Computed values

Au5Zn (space group C2/m)
functional: r²SCAN
interband ε2 (0.5 eV): 68
interband ε2 (0.75 eV): 30
interband ε2 (1 eV): 18
interband ε2 (1.25 eV): 8.8
interband ε2 (1.5 eV): 5.1
interband ε2 (2 eV): 2.6

LaSi$_{2}$/Ge (001)
functional: r²SCAN with HSE06 band edges
electron barrier: 0.38 eV
hole barrier: 0.27 eV

Zn$_{2}$AgV (space group P4/mmm, no. 123)
functional: GGA-PBEsol
resistivity at 300 K: 19 μΩ cm

ZnCN$_{2}$ (space group I$\bar{4}$2d, no. 122)
functional: r²SCAN
lowest optical phonon at the zone centre (negative if imaginary): 57.33 cm⁻¹
mean electronic relative permittivity: 3.467
long-wavelength refractive index (mean over directions): 1.862
birefringence (extraordinary less ordinary index): 0.445

TbNiAl2 (space group Cmcm)
functional: r²SCAN
interband ε2 (0.5 eV): 38
interband ε2 (0.75 eV): 22
interband ε2 (1 eV): 20
interband ε2 (1.25 eV): 31
interband ε2 (1.5 eV): 28
interband ε2 (2 eV): 19

Ga$_{2}$Se$_{2}$Te (space group I4$_{1}$md, no. 109)
functional: DD-PBE0
calculated band gap: 2.6 eV

ordered SrAgAs$_{0.5}$P$_{0.5}$ (space group P$\bar{6}$m2, no. 187)
functional: r²SCAN with spin–orbit coupling
valence spin splitting: 0.00 meV
conduction spin splitting: 0.00 meV

Sc2CrSbO8 (space group Cmmm)
functional: r²SCAN+U
calculated least direct gap: 0.68 eV
calculated band gap with spin-orbit coupling: 0.41 eV

Pd3SnSb (space group Cm), 119Sn Mössbauer spectrum
functional: r²SCAN
isomer shift against CaSnO3 or SnO2 (Sn): 1.84 mm/s
quadrupole splitting (Sn): -2.45 mm/s
field gradient Vzz (Sn): 29.4 ×10²¹ V/m²
field gradient's asymmetry (Sn): 0.15

NbMnLaO$_{6}$ (space group P312, no. 149)
functional: GGA-PBEsol
net moment: 0.3 μB per atom

ordered Hg$_{0.5}$Zn$_{0.5}$S (space group Pmn2$_{1}$, no. 31)
functional: r²SCAN
remark: signs depend on the cell's orientation
ions' part of the Pockels coefficient (r51): -6.23 pm/V
ions' part of the Pockels coefficient (r13): -4.26 pm/V
ions' part of the Pockels coefficient (r23): 3.19 pm/V
ions' part of the Pockels coefficient (r42): 1.84 pm/V
ions' part of the Pockels coefficient (r33): -0.03 pm/V

Sc4SiN2S (space group P-6m2)
functional: r²SCAN
nearest neighbours (Sc–N): 2.24 Å
nearest neighbours (Sc–S): 2.60 Å
nearest neighbours (Sc–Si): 2.82 Å

Ni$_{0.5}$Mn$_{0.5}$TiO$_{3}$ (space group R$\bar{3}$, no. 148), disordered solid solution
functional: HSE
calculated band gap: 3.2 eV

Cu2HgSnS4 (space group I-42m)
functional: r²SCAN
mean on site force constant (Cu): 55 N/m
mean on site force constant (Hg): 66 N/m
mean on site force constant (Sn): 199 N/m
mean on site force constant (S): 131 N/m

LaMg2Al2 (space group I4/mmm)
functional: r²SCAN
energy of formation: -0.3 eV per atom

Pt (111) [Fm$\bar{3}$m]/AlSb (111)B [F$\bar{4}$3m] interface, coincidence cell 3
functional: r²SCAN+rVV10 with HSE06 band edges
remark: this method failed a lab check: a barrier's change between two metals on one substrate
electron barrier: 0.833 eV
hole barrier: 0.721 eV
measured: Pt on AlSb: Schottky barrier for holes = 0.58 eV (p-type)

Al$_{3}$Sc (space group R$\bar{3}$m, no. 166)
functional: HSEsol
calculated band gap: 0.0 eV

Pt$_{2}$Ni$_{5}$ (space group C2/m, no. 12)
functional: r²SCAN
resistivity times mean free path along worst axis: 8.35 ×10⁻¹⁶ Ω m²
spin polarisation of current: 27 %

ordered Rb$_{1.5}$K$_{0.5}$MgCl$_{4}$ (space group P$\bar{3}$m1, no. 164)
functional: r²SCAN+rVV10
energy above hull: 86 meV/atom
cohesive energy: 3.47 eV/atom
density: 2.34 g/cm³

δ-WN (space group P-6m2), +2.25% shear strain between [0001] and [1-100]
functional: HSE
calculated band gap: 0.0 eV

Zn2In2O5 (space group R3m)
functional: r²SCAN
largest longitudinal e: 0.15 C/m²
largest longitudinal d: 1.7 pC/N
largest shear d: 3.4 pC/N
size of hydrostatic d: 0.3 pC/N
largest longitudinal g: 17.3 mV m/N
largest thickness coupling k2: 0.1 %

ZnNi$_{9}$Cr$_{2}$ (space group P4/mmm, no. 123)
functional: r²SCAN
reflectance (450 nm): 64 %
reflectance (550 nm): 70 %
reflectance (633 nm): 72 %
reflectance (650 nm): 72 %

GaCo$_{2}$Nb$_{2}$ (space group P4/mbm, no. 127)
functional: r²SCAN
energy of formation: -0.2 eV per atom

NiPd$_{2}$Sc$_{3}$ (space group P4/mmm, no. 123), -3% strain applied along the [110] axis
functional: optB88-vdW
remark: doubtful
energy relative to the unstrained cell: 5.202 meV/atom